Computed values

r2SCAN gives LaZn (space group Pm-3m) a volume of the conventional unit cell of 52.83 Å³ and a number of formula units Z of 1.